First-principles data

AgCu3 (Pmmm) | EAM (force field) (remark: doubtful: it relaxed to a cell whose proportions differ from the given one's by over 8%) | unit cell volume: 54.69 Å³ | number of atoms in the cell: 4 | volume per atom: 13.67 Å³
P3TlY2 (P-6m2) | DFT-PBEsol | unit cell volume (Z = 1): 135.4 Å³
CsS2Sb (P21/c) | vdW-DF3-opt2 | unit cell volume (16 atoms): 510.4 Å³
ScInS3 (Fddd) | r2SCANh | unit cell volume (Z = 16): 1786 Å³
Ge2O6Ti (P-31m) | DFT-r2SCAN | unit cell volume: 86.22 Å³ | number of atoms in the cell: 9
Al4GaP5 (R3m) | DFT-PBE | unit cell volume (hexagonal axes): 628.3 Å³ | number of formula units Z: 3 | volume per atom: 20.94 Å³
ordered BaTe0.25Se0.75 (R-3m) | DFT-PBEsol | unit cell volume (hexagonal axes, 24 atoms): 880.2 Å³ | volume per atom: 36.68 Å³
niobium iron antimonide half-Heusler | r2SCAN0 | unit cell volume: 217.8 Å³ | number of atoms in the cell: 12
AsBCdO5 (P3121) | DFT-HSE06 | unit cell volume: 270.3 Å³ | number of formula units Z: 3
BaHf4O12Sr3 (P4/mmm) | DFT-HSE06 | unit cell volume: 282.4 Å³ | number of formula units Z: 1
lead sesquioxide (P21/c) | DFT-r2SCAN | unit cell volume: 354.8 Å³ | number of atoms in the cell: 20 | volume per atom: 17.74 Å³
AlC2Mn4Sn (P-6m2) | SevenNet-0 (machine-learned potential) (remark: not the ground state) | unit cell volume: 95.00 Å³ | number of atoms in the cell: 8
Hf2ZrSn3N8 (P1) | MACE-MPA-0 (machine-learned potential) | unit cell volume (Z = 1): 217.5 Å³
ordered Ga0.25Al0.75Sb (Pm) | DFT-PBEsol | unit cell volume (8 atoms): 233.1 Å³
AlMo3O6 (C2/m) | DFT-r2SCAN | unit cell volume (Z = 4): 439.6 Å³
F6Se2SiZn3 (P-3m1) | SCAN+rVV10 | unit cell volume (12 atoms): 191.9 Å³
Cr3Si-type PtTa3 | r2SCAN+rVV10 | unit cell volume: 137.4 Å³ | number of atoms in the cell: 8
MgMnAu2 (P4/mmm) | DFT-PBEsol | unit cell volume: 65.99 Å³ | number of atoms in the cell: 4
B2Ti2Zn (Cmmm) | DFT-r2SCAN | unit cell volume (Z = 2): 111.3 Å³ | volume per atom: 11.13 Å³
AuBaF6Fe (C2) | MACE-MPA-0 (machine-learned potential) | unit cell volume: 339.8 Å³ | number of atoms in the cell: 18 | volume per atom: 18.88 Å³
GeS3Sn (P-31m) | rev-vdW-DF2 | unit cell volume (Z = 2): 230.5 Å³ | volume per atom: 23.05 Å³
CdCs2Se3SnTe (Cmc21) | DFT-PBEsol | unit cell volume (Z = 4): 1081 Å³
K2NiF4-type Ba2O4Ru | DFT-PBEsol | unit cell volume (Z = 2): 205.8 Å³
ordered Mg0.8Cd0.2O (Immm) | SevenNet-0 (machine-learned potential) | unit cell volume: 210.7 Å³ | number of atoms in the cell: 20 | volume per atom: 10.53 Å³
ReO3-type calcium hexafluorozirconate | rev-vdW-DF2 | unit cell volume (Z = 4): 628.4 Å³ | volume per atom: 19.64 Å³
B3 zirconium carbide | DFT-PBEsol | unit cell volume: 128.3 Å³ | number of atoms in the cell: 8
BaO6SrTaZr (P42/mmc) | r2SCAN+D3(BJ)-ATM | unit cell volume: 277.9 Å³ | number of formula units Z: 2 | volume per atom: 13.89 Å³
CdPbSb4Sn2 (I-4) | PET-OMat-S (machine-learned potential) | unit cell volume: 627.2 Å³ | number of atoms in the cell: 16 | volume per atom: 39.20 Å³
zirconium trisulfide (P21/m) | PET-OMat-S+D3(BJ) (machine-learned potential) | unit cell volume: 161.2 Å³ | number of atoms in the cell: 8
AlInSe3 (Cm) | DFT-PBEsol | unit cell volume (20 atoms): 480.5 Å³ | volume per atom: 24.03 Å³
AuLiSn (F-43m) | DFT-r2SCAN | unit cell volume (12 atoms): 253.3 Å³
RbCr2H6F (Cmc21) | DFT-r2SCAN | unit cell volume: 565.6 Å³ | number of atoms in the cell: 40